Ta2Ca2O6F (space group #227)
functional: DFT-PBEsol
bulk modulus B: 152 GPa